Simulation summary

When RuFeMg<sub>2</sub>O<sub>6</sub> in R3 is calculated with r2SCAN+U, the spontaneous polarization P<sub>s</sub> is 84.7 μC cm⁻², the ferroelectric switching barrier (upper bound) is 88.3 meV atom⁻¹, the polar double-well depth (upper bound) is 58.7 meV atom⁻¹, the intrinsic coercive field E<sub>c</sub> (upper bound) is 62.0 MV/cm and the E<sub>nonpolar</sub> − E<sub>polar</sub> is 58.7 meV atom⁻¹.
We ran r2SCAN+U on Cr<sub>2</sub>AlGaO<sub>6</sub> in R3 and found that its spontaneous polarization P<sub>s</sub> is 99.0 μC cm⁻², its ferroelectric switching barrier (upper bound) is 163 meV atom⁻¹, its intrinsic coercive field E<sub>c</sub> (upper bound) is 43.2 MV/cm and its E<sub>nonpolar</sub> − E<sub>polar</sub> is 163 meV atom⁻¹.
We ran r2SCAN+rVV10 on CH5MnO4P in Pnma and found that its spontaneous polarization P<sub>s</sub> is 0.0 μC cm⁻².
We ran r2SCAN+rVV10 on germanous oxide in Pmn2<sub>1</sub> and found that its spontaneous polarization P<sub>s</sub> is 75.0 μC cm⁻², its ferroelectric switching barrier (upper bound) is 73.8 meV atom⁻¹, its polar double-well depth (upper bound) is 73.8 meV atom⁻¹ and its E<sub>nonpolar</sub> − E<sub>polar</sub> is 73.8 meV atom⁻¹.
We ran r²SCAN on ZrZnSr<sub>2</sub>S<sub>5</sub> in Cmc2<sub>1</sub> and found that its spontaneous polarization P<sub>s</sub> is 27.7 μC cm⁻², its ferroelectric switching barrier (upper bound) is 65.7 meV atom⁻¹, its polar double-well depth (upper bound) is 65.7 meV atom⁻¹, its intrinsic coercive field E<sub>c</sub> (upper bound) is 32.1 MV/cm and its E<sub>nonpolar</sub> − E<sub>polar</sub> is 65.7 meV atom⁻¹.
When sodium metaniobate in R3c is calculated with r²SCAN, the spontaneous polarization P<sub>s</sub> is 57.3 μC cm⁻², the ferroelectric switching barrier (upper bound) is 10.9 meV atom⁻¹, the polar double-well depth (upper bound) is 10.9 meV atom⁻¹, the intrinsic coercive field E<sub>c</sub> (upper bound) is 3.9 MV/cm and the E<sub>nonpolar</sub> − E<sub>polar</sub> is 10.9 meV atom⁻¹. Measurements on NaNbO3 (Pbcm) find a spontaneous polarisation of 11.7 μC/cm².
We ran r²SCAN on GaLuO<sub>3</sub> in P6<sub>3</sub>cm and found that its spontaneous polarization P<sub>s</sub> is 7.9 μC cm⁻², its ferroelectric switching barrier (upper bound) is 4.0 meV atom⁻¹, its polar double-well depth (upper bound) is 4.0 meV atom⁻¹, its intrinsic coercive field E<sub>c</sub> (upper bound) is 10.5 MV/cm and its E<sub>nonpolar</sub> − E<sub>polar</sub> is 4.0 meV atom⁻¹.
When CdZnO2 in Pna21 is calculated with r²SCAN, the spontaneous polarization P<sub>s</sub> is 72.9 μC cm⁻², the ferroelectric switching barrier (upper bound) is 48.4 meV atom⁻¹, the polar double-well depth (upper bound) is 48.4 meV atom⁻¹, the intrinsic coercive field E<sub>c</sub> (upper bound) is 16.3 MV/cm and the E<sub>nonpolar</sub> − E<sub>polar</sub> is 48.4 meV atom⁻¹.
When BiHoO<sub>3</sub> in R3c is calculated with r2SCAN, at 0 K, by one route, the spontaneous polarization P<sub>s</sub> is 112.2 μC cm⁻².
We ran r²SCAN on vanadium dioxide fluoride in Cc and found that its spontaneous polarization P<sub>s</sub> is 97.0 μC cm⁻², its ferroelectric switching barrier (upper bound) is 86.4 meV atom⁻¹, its polar double-well depth (upper bound) is 86.4 meV atom⁻¹, its intrinsic coercive field E<sub>c</sub> (upper bound) is 20.5 MV/cm and its E<sub>nonpolar</sub> − E<sub>polar</sub> is 86.4 meV atom⁻¹.
We ran r2SCAN+U on SnTiMn<sub>2</sub>O<sub>6</sub> in R3 and found that its spontaneous polarization P<sub>s</sub> is 63.0 μC cm⁻², its ferroelectric switching barrier (upper bound) is 26.2 meV atom⁻¹, its polar double-well depth (upper bound) is 26.2 meV atom⁻¹, its intrinsic coercive field E<sub>c</sub> (upper bound) is 16.4 MV/cm and its E<sub>nonpolar</sub> − E<sub>polar</sub> is 26.2 meV atom⁻¹.